DFT results

When Na₆SrBr₈ (Fm3̄m) (temperature: 300, grain: 20) is calculated with Boltzmann equation in PBEsol, the mean width of the phonons, as a share of their frequency, at 300 K by the Boltzmann equation in PBEsol is 8.86 %.
When CaMnSiO4 (Pnma) (temperature: 300) is calculated with Boltzmann equation in PBEsol, the mean width of the phonons, as a share of their frequency, at 300 K by the Boltzmann equation in PBEsol is 3.91 % and the share of the lattice thermal conductivity that is tunnelling between modes at 300 K by the Boltzmann equation in PBEsol is 15.83 %.